Computed values

Cu₂MoO₄ (C2/c) by PBEsol+DMFT -> largest lasting moment of a d shell in the paramagnet 0.036 μB, largest instantaneous moment of a d shell 1.583 μB
Cu₃AsS₄ (I-42m), vacant copper site (Va_Cu), crystallographic site 2a located at 0, 0, 0 by r²SCAN with HSE06 band edges -> transition level above valence band (0/-1) 0.03 eV, transition level below conduction band (0/-1) 0.70 eV
CuAlSTe (P1) by MS0 -> electron effective mass 0.26 m_e
Mg₄Te₃Se (R3m) by r²SCAN and r²SCAN+rVV10 -> electronic permittivity 4.83, ionic permittivity 2.36, refractive index 2.20, birefringence 0.002, reflectance below the gap 0.140, electronic polarisability 33.7 Å³ per formula unit
K₅PtAuO₂ (P4/mmm) by r2SCAN -> r2SCAN gap without the coupling 0.08 eV
RuAl₂ (I4/mmm), temp. 300 K by r2SCAN -> lattice thermal conductivity within one 100 nm grain (a) 15 W/(m K), lattice thermal conductivity within one 100 nm grain (b) 15 W/(m K), lattice thermal conductivity within one 100 nm grain (c) 16 W/(m K)
RbTaF₆ (R-3) by r²SCAN shifted to the HSE06 gap -> refractive index at 589 nm (across c) 1.50, refractive index at 589 nm (along c) 1.51
KTl2ScCl6 (R-3) by r²SCAN+rVV10 -> nearest neighbours (Sc–Cl) 2.48 Å, nearest neighbours (K–Cl) 3.02 Å, nearest neighbours (Tl–Cl) 3.20 Å
MoBr₄ (C2/m), +1.6% [001] uniaxial strain, lateral dimensions fixed by rVV10 -> magnetic moment 0.20 μB/atom
melilite-type Ba₂ZnGe₂O₇ by r2SCAN (remark: signs depend on the cell's orientation) -> Pockels coefficient (r41) 0.78 pm/V, Pockels coefficient (r63) 0.23 pm/V
Li₃Pd₂Sn (Fddd) by r2SCAN -> colour CIELAB (L*) 81, colour CIELAB (a*) 1, colour CIELAB (b*) 13, colour CIELAB (C*) 13
NaAlSiS₄ (I-4) by HSE06 -> calculated band gap 5.16 eV
Au5CdSi (P4/mmm) by r2SCAN -> volume 17.9 Å³/atom
Pt₇Cu₄ (P1) by r2SCAN -> mean Bader charge (Pt) -0.22 e, mean Bader charge (Cu) 0.39 e
Sn₃Si₅ (R3m) by BLYP -> volume 27.6 Å³/atom
Na₂SiO₃ (Cmc2₁) by r2SCAN (remark: signs depend on the cell's orientation) -> Pockels coefficient (r42) 0.17 pm/V, Pockels coefficient (r51) 0.03 pm/V, Pockels coefficient (r13) 0.02 pm/V
CdNpF₆ (R-3) by HSE06 -> calculated least direct gap 4.25 eV
Nb2B (R-3m), on the lattice of Zr2B by PBEsol -> density of states within about 0.2 eV of the Fermi level 1.153 states/eV per atom
Cs₂Pd₃S₄ (Fmmm), electrons by r²SCAN with spin–orbit coupling -> Seebeck coefficient at 600 K (doping 1e+18 per cm³) -749 μV/K, Seebeck coefficient at 600 K (doping 1e+19 per cm³) -550 μV/K, Seebeck coefficient at 600 K (doping 1e+20 per cm³) -352 μV/K, Seebeck coefficient at 600 K (doping 1e+21 per cm³) -158 μV/K
GaBi (Fmmm) by r²SCAN+rVV10 (remark: metallic, and in good metals electrons carry most of the heat) -> bulk over shear modulus 8.02, longitudinal sound speed 2.64 km/s, transverse sound speed 0.86 km/s, mean sound speed 0.98 km/s, Debye temperature 99 K, minimum lattice thermal conductivity 0.28 W/(m K)
YIrPdGe₂ (I-4m2) by r2SCAN -> electrons per atom (filled shells, Ge 4s) 1.3, band centre from the Fermi level (filled shells, Ge 4s) -9.88 eV, electrons per atom (filled shells, Ge 4p) 2.9, band centre from the Fermi level (filled shells, Ge 4p) -4.20 eV
NiPtIrO₆ (P-31c), temp. 600 K by r²SCAN+U -> lattice thermal conductivity 6.4 W/(m K), isotopically pure lattice thermal conductivity 6.4 W/(m K), lattice thermal conductivity in 100 nm grains 5.0 W/(m K), lattice thermal diffusivity 1.8 mm²/s, isochoric heat capacity 3.53 MJ/(m³ K), heat capacity weighted anharmonic linewidth percent of frequency 2.0
Sc₈PdAu₂ (C2/m) by r2SCAN -> mean Bader basin volume (Sc) 14.3 Å³, mean Bader basin volume (Pd) 41.7 Å³, mean Bader basin volume (Au) 40.1 Å³
Ti₃Mn₂Ir (P4/mmm) by r2SCAN -> shear modulus 76.9 GPa, Young's modulus 201 GPa, Poisson ratio 0.31, density 9.00 g/cm³, hydrostatic bulk modulus 174 GPa, universal anisotropy index 0.64